Computed values

Formula & Symmetry & Case & Method & Result \\
\hline
SrTiTeO6 & P-31c & at 600 K & r²SCAN & cubic anharmonicity of the forces at classical thermal amplitudes as a percentage of the harmonic term 19; % of heat-carrying phonon scattering from 4ph processes 9; percent of lattice heat conduction due to interband phonon tunneling 15 \\
orthorhombic Ti5Si4 & Pnma & T = 300 K & r²SCAN & cubic anharmonicity of the forces at classical thermal amplitudes as a percentage of the harmonic term 13; % of heat-carrying phonon scattering from 4ph processes 2; percent of lattice heat conduction due to interband phonon tunneling 4 \\
trigonal FePt2O6 & P-31m & T = 600 K & r²SCAN & cubic anharmonicity of the forces at classical thermal amplitudes as a percentage of the harmonic term 18; % of heat-carrying phonon scattering from 4ph processes 14; percent of lattice heat conduction due to interband phonon tunneling 7 \\
monoclinic Ba2Hf3O8 & C2/m & T = 600 K & r²SCAN & cubic anharmonicity of the forces at classical thermal amplitudes as a percentage of the harmonic term 21; % of heat-carrying phonon scattering from 4ph processes 8; percent of lattice heat conduction due to interband phonon tunneling 15 \\
orthorhombic MgGaF5 & P212121 & T = 600 K & r²SCAN & cubic anharmonicity of the forces at classical thermal amplitudes as a percentage of the harmonic term 26; % of heat-carrying phonon scattering from 4ph processes 13; percent of lattice heat conduction due to interband phonon tunneling 36 \\
orthorhombic Cu3VTe2Se2 & Cmm2 & T = 600 K & r²SCAN & cubic anharmonicity of the forces at classical thermal amplitudes as a percentage of the harmonic term 29; % of heat-carrying phonon scattering from 4ph processes 18; percent of lattice heat conduction due to interband phonon tunneling 3 \\
SrCaCoF7 & Pnma & at 300 K & r2SCAN+U & cubic anharmonicity of the forces at classical thermal amplitudes as a percentage of the harmonic term 21; % of heat-carrying phonon scattering from 4ph processes 25; percent of lattice heat conduction due to interband phonon tunneling 53 \\
trigonal ordered Ba0.5Sr0.5ZnOSe & P3m1 & T = 300 K & r²SCAN & cubic anharmonicity of the forces at classical thermal amplitudes as a percentage of the harmonic term 22; % of heat-carrying phonon scattering from 4ph processes 9; percent of lattice heat conduction due to interband phonon tunneling 2 \\
tetragonal Ga2MoO6 & P42/mnm & T = 300 K & r²SCAN & cubic anharmonicity of the forces at classical thermal amplitudes as a percentage of the harmonic term 15 \\
ZnBeSe2 & I-42d & at 600 K & r²SCAN & cubic anharmonicity of the forces at classical thermal amplitudes as a percentage of the harmonic term 26; % of heat-carrying phonon scattering from 4ph processes 15; percent of lattice heat conduction due to interband phonon tunneling 2 \\
wolframite-type magnesium tungstate & P2/c & T = 300 K & r²SCAN & cubic anharmonicity of the forces at classical thermal amplitudes as a percentage of the harmonic term 14; % of heat-carrying phonon scattering from 4ph processes 4; percent of lattice heat conduction due to interband phonon tunneling 5 \\
monoclinic barium vanadium sulfide & Cc & T = 300 K & r²SCAN & cubic anharmonicity of the forces at classical thermal amplitudes as a percentage of the harmonic term 19; % of heat-carrying phonon scattering from 4ph processes 10; percent of lattice heat conduction due to interband phonon tunneling 11 \\
GaNbO4 & Pnc2 & at 300 K & r²SCAN & cubic anharmonicity of the forces at classical thermal amplitudes as a percentage of the harmonic term 13; % of heat-carrying phonon scattering from 4ph processes 6; percent of lattice heat conduction due to interband phonon tunneling 12 \\
monoclinic AuSiAs & C2 & T = 300 K & r²SCAN & cubic anharmonicity of the forces at classical thermal amplitudes as a percentage of the harmonic term 15; % of heat-carrying phonon scattering from 4ph processes 9; percent of lattice heat conduction due to interband phonon tunneling 0.00 \\
triclinic BaGeB2Se6 & P1 & T = 300 K & r²SCAN & cubic anharmonicity of the forces at classical thermal amplitudes as a percentage of the harmonic term 16; % of heat-carrying phonon scattering from 4ph processes 6; percent of lattice heat conduction due to interband phonon tunneling 4 \\
hexagonal SrCoOSe & P63mc & T = 300 K & r²SCAN & cubic anharmonicity of the forces at classical thermal amplitudes as a percentage of the harmonic term 21; % of heat-carrying phonon scattering from 4ph processes 12; percent of lattice heat conduction due to interband phonon tunneling 1 \\
triclinic ZnInAlTe2Se2 & P1 & T = 600 K & r2SCAN+rVV10 & cubic anharmonicity of the forces at classical thermal amplitudes as a percentage of the harmonic term 26; % of heat-carrying phonon scattering from 4ph processes 14; percent of lattice heat conduction due to interband phonon tunneling 3 \\
tetragonal Zr3Te & I-4 & T = 300 K & r²SCAN & cubic anharmonicity of the forces at classical thermal amplitudes as a percentage of the harmonic term 15; % of heat-carrying phonon scattering from 4ph processes 3; percent of lattice heat conduction due to interband phonon tunneling 5 \\
CuAu-ordered copper indium telluride & P-4m2 & T = 300 K & r2SCAN+rVV10 & cubic anharmonicity of the forces at classical thermal amplitudes as a percentage of the harmonic term 21; % of heat-carrying phonon scattering from 4ph processes 20; percent of lattice heat conduction due to interband phonon tunneling 1 \\
Li2PdO2 & Immm & at 600 K & r²SCAN & cubic anharmonicity of the forces at classical thermal amplitudes as a percentage of the harmonic term 27; % of heat-carrying phonon scattering from 4ph processes 16; percent of lattice heat conduction due to interband phonon tunneling 4 \\
monoclinic ordered SnTe0.5Se1.5 & Pm & T = 600 K & r2SCAN+rVV10 & cubic anharmonicity of the forces at classical thermal amplitudes as a percentage of the harmonic term 26; % of heat-carrying phonon scattering from 4ph processes 9; percent of lattice heat conduction due to interband phonon tunneling 7 \\
tetragonal Y2MoO6 & I41/acd & T = 300 K & r²SCAN & cubic anharmonicity of the forces at classical thermal amplitudes as a percentage of the harmonic term 13; % of heat-carrying phonon scattering from 4ph processes 11; percent of lattice heat conduction due to interband phonon tunneling 27 \\
Eu3GaO6 & Cmc21 & at 300 K & r²SCAN & cubic anharmonicity of the forces at classical thermal amplitudes as a percentage of the harmonic term 18; % of heat-carrying phonon scattering from 4ph processes 4; percent of lattice heat conduction due to interband phonon tunneling 6 \\
orthorhombic Ac2NI2Cl & Ibam & T = 300 K & r2SCAN+rVV10 & cubic anharmonicity of the forces at classical thermal amplitudes as a percentage of the harmonic term 15; % of heat-carrying phonon scattering from 4ph processes 7; percent of lattice heat conduction due to interband phonon tunneling 7 \\
monoclinic KCr5S8 & C2/m & T = 600 K & r²SCAN & cubic anharmonicity of the forces at classical thermal amplitudes as a percentage of the harmonic term 23; % of heat-carrying phonon scattering from 4ph processes 25; percent of lattice heat conduction due to interband phonon tunneling 15 \\
B1 holmium nitride & - & T = 300 K & r²SCAN & cubic anharmonicity of the forces at classical thermal amplitudes as a percentage of the harmonic term 12; % of heat-carrying phonon scattering from 4ph processes 13; percent of lattice heat conduction due to interband phonon tunneling 1 \\
alpha-iron tetraphosphide & P21/c & T = 600 K & r²SCAN & cubic anharmonicity of the forces at classical thermal amplitudes as a percentage of the harmonic term 16; % of heat-carrying phonon scattering from 4ph processes 6; percent of lattice heat conduction due to interband phonon tunneling 4 \\
tetragonal Cs2Sr2BiSb & P4mm & T = 300 K & r2SCAN+rVV10 & cubic anharmonicity of the forces at classical thermal amplitudes as a percentage of the harmonic term 22; % of heat-carrying phonon scattering from 4ph processes 19; percent of lattice heat conduction due to interband phonon tunneling 6 \\
orthorhombic calcium stannate & Pnma & T = 300 K & r²SCAN & cubic anharmonicity of the forces at classical thermal amplitudes as a percentage of the harmonic term 15; % of heat-carrying phonon scattering from 4ph processes 14; percent of lattice heat conduction due to interband phonon tunneling 8 \\
triclinic YAsS4 & P-1 & T = 600 K & r2SCAN+rVV10 & cubic anharmonicity of the forces at classical thermal amplitudes as a percentage of the harmonic term 25; % of heat-carrying phonon scattering from 4ph processes 14; percent of lattice heat conduction due to interband phonon tunneling 13 \\
rhombohedral NaCrSeS & R3m & T = 600 K & r²SCAN & cubic anharmonicity of the forces at classical thermal amplitudes as a percentage of the harmonic term 25; % of heat-carrying phonon scattering from 4ph processes 17; percent of lattice heat conduction due to interband phonon tunneling 5 \\
1T-Gd2CCl2 & - & T = 300 K & r2SCAN+rVV10 & cubic anharmonicity of the forces at classical thermal amplitudes as a percentage of the harmonic term 18; % of heat-carrying phonon scattering from 4ph processes 6; percent of lattice heat conduction due to interband phonon tunneling 2 \\